DFT results

We ran DFT (PBEsol) on orthorhombic GaCoFeCrC in Pmmm and found that its unit cell volume is 52.68 Å³, its number of formula units Z is 1 and its volume per atom is 10.54 Å³.